Calculations on GdB (space group R-3m, No. 166) with r2SCAN+rVV10 yield an exfoliation energy of 113.63 meV/Å².
With r2SCAN+rVV10, we obtain for P<sub>2</sub>Se<sub>3</sub> (space group P2<sub>1</sub>/c, No. 14) an exfoliation energy of 17.7 meV/Å², an exfoliation energy of 90 meV/atom, a layer ionisation energy of 5.80 eV and a layer electron affinity of 3.55 eV.
Calculations on MnRhTe<sub>4</sub> (space group P2/m, No. 10) with r2SCAN+rVV10 yield an exfoliation energy of 28.9 meV/Å², an exfoliation energy of 131 meV/atom, an exfoliation energy without relaxing the layer of 38.3 meV/Å², a layer states at Fermi level of 0.34 per eV per atom and a layer work function of 5.06 eV.
With r2SCAN+rVV10, we obtain for NiAu<sub>2</sub>Bi<sub>4</sub> (space group R-3m, No. 166) an exfoliation energy of 58.2 meV/Å², an exfoliation energy of 127 meV/atom, an exfoliation energy from a better stacking of 73.6 meV/Å², a layer states at Fermi level of 0.59 per eV per atom and a layer work function of 4.25 eV.
With r2SCAN+rVV10, we obtain for BaIrB (space group P4/nmm, No. 129) an exfoliation energy of 43.9 meV/Å², an exfoliation energy of 113 meV/atom, a layer states at Fermi level of 0.38 per eV per atom, a layer work function of 2.75 eV and a layer thickness between outermost nuclei of 5.40 Å.
Calculations on SbSiTe3 (space group No. 148) with r2SCAN+rVV10 yield an exfoliation energy of 17.1 meV/Å², a depth of a free layer's highest filled level below the vacuum's of 5.126 eV, a net moment of a free layer of 0 μB per nm², a calculated excess of a free layer's least direct gap over its band gap of 0.24 eV and a calculated excess of a free layer's band gap over the crystal's of 0.61 eV.
With r2SCAN+D4, we obtain for GaSCl (space group P3c1) an exfoliation energy of 12.8 meV/Å².
With r2SCAN+rVV10, we obtain for ZrNbSe<sub>4</sub> (space group C2/m, No. 12) an exfoliation energy of 22.2 meV/Å², an exfoliation energy of 84 meV/atom, an exfoliation energy from a better stacking of 22.5 meV/Å², a layer states at Fermi level of 0.39 per eV per atom and a layer work function of 5.20 eV.